{"formula": "double perovskite La2MgHfO6", "case": "temperature: 600 K", "xc": "r²SCAN", "wavenumber below which modes carry 50% of the heat in a polycrystal with 100 nm grains [cm⁻¹]": 58, "wavenumber below which modes carry 90% of the heat in a polycrystal with 100 nm grains [cm⁻¹]": 266}
{"formula": "BaIn2Te2Se2", "sg": "Cccm", "case": "at 300 K", "xc": "r²SCAN+rVV10", "wavenumber below which modes carry 50% of the heat in a polycrystal with 100 nm grains [cm⁻¹]": 33, "wavenumber below which modes carry 90% of the heat in a polycrystal with 100 nm grains [cm⁻¹]": 89}
{"formula": "HfCl4", "sg": "P2/c", "case": "at 300 K", "xc": "r²SCAN+rVV10", "wavenumber below which modes carry 50% of the heat in a polycrystal with 100 nm grains [cm⁻¹]": 28, "wavenumber below which modes carry 90% of the heat in a polycrystal with 100 nm grains [cm⁻¹]": 120}
{"formula": "CoGa(BO3)2", "sg": "R-3", "case": "temperature: 600 K", "xc": "r²SCAN+U", "wavenumber below which modes carry 50% of the heat in a polycrystal with 100 nm grains [cm⁻¹]": 143, "wavenumber below which modes carry 90% of the heat in a polycrystal with 100 nm grains [cm⁻¹]": 351}
{"formula": "ScGaO3", "sg": "C2/c", "case": "temperature: 300 K", "xc": "r²SCAN", "wavenumber below which modes carry 50% of the heat in a polycrystal with 100 nm grains [cm⁻¹]": 99, "wavenumber below which modes carry 90% of the heat in a polycrystal with 100 nm grains [cm⁻¹]": 258}
{"formula": "berthierite (FeSb2S4)", "case": "temperature: 300 K", "xc": "r²SCAN", "wavenumber below which modes carry 50% of the heat in a polycrystal with 100 nm grains [cm⁻¹]": 44, "wavenumber below which modes carry 90% of the heat in a polycrystal with 100 nm grains [cm⁻¹]": 105}
{"formula": "ordered SrTe0.8Se0.2", "sg": "I4/mmm", "case": "temperature: 600 K", "xc": "r²SCAN+rVV10", "wavenumber below which modes carry 50% of the heat in a polycrystal with 100 nm grains [cm⁻¹]": 59, "wavenumber below which modes carry 90% of the heat in a polycrystal with 100 nm grains [cm⁻¹]": 98}
{"formula": "CaMgIn4S8", "sg": "R3m", "case": "temperature: 600 K", "xc": "r²SCAN", "wavenumber below which modes carry 50% of the heat in a polycrystal with 100 nm grains [cm⁻¹]": 36, "wavenumber below which modes carry 90% of the heat in a polycrystal with 100 nm grains [cm⁻¹]": 123}
{"formula": "MgP2O6", "sg": "C2/c", "case": "temperature: 300 K", "xc": "r²SCAN", "wavenumber below which modes carry 50% of the heat in a polycrystal with 100 nm grains [cm⁻¹]": 96, "wavenumber below which modes carry 90% of the heat in a polycrystal with 100 nm grains [cm⁻¹]": 334}
{"formula": "YSF", "sg": "R-3m", "case": "temperature: 600 K", "xc": "r²SCAN", "wavenumber below which modes carry 50% of the heat in a polycrystal with 100 nm grains [cm⁻¹]": 76, "wavenumber below which modes carry 90% of the heat in a polycrystal with 100 nm grains [cm⁻¹]": 189}
{"formula": "P2O5", "sg": "Fdd2", "case": "temperature: 600 K", "xc": "r²SCAN", "wavenumber below which modes carry 50% of the heat in a polycrystal with 100 nm grains [cm⁻¹]": 183}
{"formula": "Ag2MgMnO4", "sg": "P2/m", "case": "temperature: 300 K", "xc": "r²SCAN+U", "wavenumber below which modes carry 50% of the heat in a polycrystal with 100 nm grains [cm⁻¹]": 144, "wavenumber below which modes carry 90% of the heat in a polycrystal with 100 nm grains [cm⁻¹]": 335}